Simulation summary

Sn3Ir2Te3 (space group R-3); HSE06; theoretical minimum direct band gap 0.63 eV; theoretical SOC-corrected band gap 0.65 eV
tetragonal beryllium arsenide (Be₃As₂) (space group I4̄2d); HSE06; theoretical minimum direct band gap 1.12 eV